Computed values

According to r²SCAN+U, Li2MnCrO4 (C2/c) has an energy above hull of 18 meV/atom and a density of 4.29 g/cm³.

At the r2SCAN meta-GGA level, the (001) facet of tetragonal Hf$_7$ZrO$_{16}$ (I$\bar{4}$m2, #119) (outermost layer 4 O, subsurface Hf$_3$Zr and, on the other side, outermost layer 4 O, subsurface 4 Hf) shows a mean surface energy of 1.45 J/m², a filled surface states above valence top of 0.74 eV, an empty surface states below conduction bottom of 0.25 eV and a mean tensile surface stress averaged over directions of 2.6 N/m.